Mn<sub>2</sub>As (space group P4/nmm) by r²SCAN => number of 3d electrons per manganese atom in filled states 5.6, Mn 3d-band center vs. E<sub>F</sub> (occupied states) -3.21 eV, number of 4s electrons per arsenic atom in filled states 1.7, As 4s-band center vs. E<sub>F</sub> (occupied states) -12.25 eV, number of 4p electrons per arsenic atom in filled states 4.3, As 4p-band center vs. E<sub>F</sub> (occupied states) -4.35 eV
SrAg3Ge (space group P4/nmm) by r²SCAN => number of 4d electrons per silver atom in filled states 9.8, Ag 4d-band center vs. E<sub>F</sub> (occupied states) -5.23 eV, number of 4s electrons per germanium atom in filled states 1.6, Ge 4s-band center vs. E<sub>F</sub> (occupied states) -8.86 eV, number of 4p electrons per germanium atom in filled states 3.7, Ge 4p-band center vs. E<sub>F</sub> (occupied states) -2.81 eV
Rb<sub>3</sub>NpO<sub>4</sub> (space group P2/c) by r2SCAN+U => number of 2p electrons per oxygen atom in filled states 4.9, band center ε_2p − E<sub>VBM</sub> of occupied O states -2.60 eV
Rb<sub>3</sub>MgGe<sub>2</sub>Br<sub>9</sub> (space group P-3m1) by r2SCAN+rVV10 => number of 4p electrons per rubidium atom in filled states 6.0, band center ε_4p − E<sub>VBM</sub> of occupied Rb states -10.35 eV, number of 4s electrons per germanium atom in filled states 1.9, band center ε_4s − E<sub>VBM</sub> of occupied Ge states -6.33 eV, number of 4p electrons per germanium atom in filled states 1.7, number of 4p electrons per bromine atom in filled states 5.5
La<sub>3</sub>Ag<sub>9</sub>Au<sub>2</sub> (space group Immm) by r²SCAN => number of 5d electrons per lanthanum atom in filled states 2.2, La 5d-band center vs. E<sub>F</sub> (occupied states) -2.42 eV, number of 4f electrons per lanthanum atom in filled states 0.2, La 4f-band center vs. E<sub>F</sub> (occupied states) -2.19 eV, number of 4d electrons per silver atom in filled states 9.8, Ag 4d-band center vs. E<sub>F</sub> (occupied states) -5.01 eV
Rb2NpZrO6 (space group Fm-3m) by r2SCAN+U => number of 4d electrons per zirconium atom in filled states 1.7, band center ε_4d − E<sub>VBM</sub> of occupied Zr states -2.63 eV, number of 2p electrons per oxygen atom in filled states 4.8, band center ε_2p − E<sub>VBM</sub> of occupied O states -1.68 eV
SrLaAgS<sub>3</sub> (space group P2<sub>1</sub>/m) by r2SCAN+rVV10 => number of 4d electrons per silver atom in filled states 9.8, band center ε_4d − E<sub>VBM</sub> of occupied Ag states -3.71 eV, number of 5d electrons per lanthanum atom in filled states 1.8, number of 4f electrons per lanthanum atom in filled states 0.2, band center ε_4f − E<sub>VBM</sub> of occupied La states -1.63 eV, number of 3p electrons per sulfur atom in filled states 5.0
Ba<sub>2</sub>Pt<sub>6</sub>BAs (space group R-3m) by r²SCAN => number of 5p electrons per barium atom in filled states 6.0, Ba 5p-band center vs. E<sub>F</sub> (occupied states) -13.23 eV, number of 5d electrons per platinum atom in filled states 9.0, Pt 5d-band center vs. E<sub>F</sub> (occupied states) -3.23 eV, number of 2p electrons per boron atom in filled states 2.7, B 2p-band center vs. E<sub>F</sub> (occupied states) -4.42 eV
LaYAsSe (space group R3m) by r2SCAN+rVV10 => number of 5d electrons per lanthanum atom in filled states 2.1, number of 4f electrons per lanthanum atom in filled states 0.2, La 4f-band center vs. E<sub>F</sub> (occupied states) -2.43 eV, number of 4d electrons per yttrium atom in filled states 2.0, number of 4s electrons per arsenic atom in filled states 1.5, As 4s-band center vs. E<sub>F</sub> (occupied states) -10.99 eV
ZrIr<sub>5</sub>P (space group P4/mmm) by r²SCAN => number of 4d electrons per zirconium atom in filled states 3.0, Zr 4d-band center vs. E<sub>F</sub> (occupied states) -3.21 eV, number of 5d electrons per iridium atom in filled states 7.9, Ir 5d-band center vs. E<sub>F</sub> (occupied states) -3.10 eV, number of 3p electrons per phosphorus atom in filled states 3.5, P 3p-band center vs. E<sub>F</sub> (occupied states) -6.18 eV
Sc8RhAg2 (space group C2/m) by r²SCAN => number of 3d electrons per scandium atom in filled states 1.9, Sc 3d-band center vs. E<sub>F</sub> (occupied states) -1.32 eV, number of 4d electrons per rhodium atom in filled states 8.4, Rh 4d-band center vs. E<sub>F</sub> (occupied states) -3.08 eV, number of 4d electrons per silver atom in filled states 9.7, Ag 4d-band center vs. E<sub>F</sub> (occupied states) -5.50 eV
Ba<sub>4</sub>LaPu<sub>3</sub>O<sub>12</sub> (space group C2/m) by r2SCAN+U => number of 5p electrons per barium atom in filled states 5.9, band center ε_5p − E<sub>VBM</sub> of occupied Ba states -12.13 eV, number of 5d electrons per lanthanum atom in filled states 1.3, band center ε_5d − E<sub>VBM</sub> of occupied La states -3.21 eV, number of 4f electrons per lanthanum atom in filled states 0.3, band center ε_4f − E<sub>VBM</sub> of occupied La states -2.23 eV
Y<sub>4</sub>NiAl<sub>3</sub> (space group P4/mmm) by r²SCAN => number of 4d electrons per yttrium atom in filled states 2.2, Y 4d-band center vs. E<sub>F</sub> (occupied states) -2.07 eV, number of 3d electrons per nickel atom in filled states 8.9, Ni 3d-band center vs. E<sub>F</sub> (occupied states) -1.83 eV, number of 3p electrons per aluminum atom in filled states 2.2, Al 3p-band center vs. E<sub>F</sub> (occupied states) -2.17 eV
C<sub>14</sub>H<sub>6</sub>CuN<sub>7</sub> (space group C222<sub>1</sub>) by r2SCAN+rVV10 => number of 3d electrons per copper atom in filled states 9.6, band center ε_3d − E<sub>VBM</sub> of occupied Cu states -0.60 eV, number of 2p electrons per carbon atom in filled states 2.4, band center ε_2p − E<sub>VBM</sub> of occupied C states -5.54 eV, number of 2p electrons per nitrogen atom in filled states 3.6, band center ε_2p − E<sub>VBM</sub> of occupied N states -4.39 eV
LiPaU<sub>2</sub>S<sub>4</sub> (space group P2/m) by r²SCAN => number of 6d electrons per protactinium atom in filled states 2.8, number of 5f electrons per protactinium atom in filled states 1.8, Pa 5f-band center vs. E<sub>F</sub> (occupied states) -1.35 eV, number of 6d electrons per uranium atom in filled states 2.5, number of 5f electrons per uranium atom in filled states 3.0, U 5f-band center vs. E<sub>F</sub> (occupied states) -0.78 eV
VRuRhIr (space group Pmmm) by r²SCAN => number of 3d electrons per vanadium atom in filled states 3.8, V 3d-band center vs. E<sub>F</sub> (occupied states) -2.31 eV, number of 4d electrons per ruthenium atom in filled states 7.2, Ru 4d-band center vs. E<sub>F</sub> (occupied states) -2.87 eV, number of 4d electrons per rhodium atom in filled states 8.2, Rh 4d-band center vs. E<sub>F</sub> (occupied states) -3.27 eV
Sc<sub>4</sub>Pd<sub>3</sub>Zn<sub>2</sub> (space group C2/m) by r²SCAN => number of 3d electrons per scandium atom in filled states 1.9, Sc 3d-band center vs. E<sub>F</sub> (occupied states) -1.94 eV, number of 4d electrons per palladium atom in filled states 9.3, Pd 4d-band center vs. E<sub>F</sub> (occupied states) -3.55 eV, number of 3d electrons per zinc atom in filled states 9.9, Zn 3d-band center vs. E<sub>F</sub> (occupied states) -7.33 eV
NiSnGe (space group F-43m) by r²SCAN => number of 4s electrons per germanium atom in filled states 1.5, Ge 4s-band center vs. E<sub>F</sub> (occupied states) -8.77 eV, number of 4p electrons per germanium atom in filled states 2.8, Ge 4p-band center vs. E<sub>F</sub> (occupied states) -4.05 eV
Pd<sub>7</sub>Cu<sub>4</sub>Ga (space group P-3m1) by r²SCAN => number of 4p electrons per gallium atom in filled states 2.1, Ga 4p-band center vs. E<sub>F</sub> (occupied states) -4.13 eV
Zr<sub>2</sub>CrB<sub>6</sub> (space group P6/mmm) by r²SCAN => number of 4d electrons per zirconium atom in filled states 3.0, Zr 4d-band center vs. E<sub>F</sub> (occupied states) -3.74 eV, number of 3d electrons per chromium atom in filled states 4.9, Cr 3d-band center vs. E<sub>F</sub> (occupied states) -2.43 eV, number of 2p electrons per boron atom in filled states 2.5, B 2p-band center vs. E<sub>F</sub> (occupied states) -4.87 eV
LuNi<sub>4</sub>As<sub>2</sub> (space group P4<sub>2</sub>/mnm) by r²SCAN => number of 5d electrons per lutetium atom in filled states 2.5, number of 4f electrons per lutetium atom in filled states 14, Lu 4f-band center vs. E<sub>F</sub> (occupied states) -5.13 eV, number of 3d electrons per nickel atom in filled states 8.9, Ni 3d-band center vs. E<sub>F</sub> (occupied states) -2.03 eV, number of 4s electrons per arsenic atom in filled states 1.5
Rb<sub>2</sub>V<sub>4</sub>O<sub>9</sub> (space group P4<sub>2</sub>/m) by r2SCAN+U => number of 4p electrons per rubidium atom in filled states 6.0, band center ε_4p − E<sub>VBM</sub> of occupied Rb states -10.63 eV, number of 3d electrons per vanadium atom in filled states 3.1, band center ε_3d − E<sub>VBM</sub> of occupied V states -3.44 eV, number of 2p electrons per oxygen atom in filled states 4.9, band center ε_2p − E<sub>VBM</sub> of occupied O states -3.91 eV
Ga<sub>4</sub>SnS<sub>7</sub> (space group Pc) by r²SCAN => number of 4s electrons per gallium atom in filled states 1.0, band center ε_4s − E<sub>VBM</sub> of occupied Ga states -7.50 eV, number of 4p electrons per gallium atom in filled states 1.7, number of 5s electrons per tin atom in filled states 1.9, band center ε_5s − E<sub>VBM</sub> of occupied Sn states -4.72 eV, number of 5p electrons per tin atom in filled states 1.6
Y<sub>3</sub>Co<sub>4</sub>B<sub>4</sub>C<sub>3</sub> (space group I4/mmm) by r²SCAN => number of 2p electrons per carbon atom in filled states 3.3, C 2p-band center vs. E<sub>F</sub> (occupied states) -3.12 eV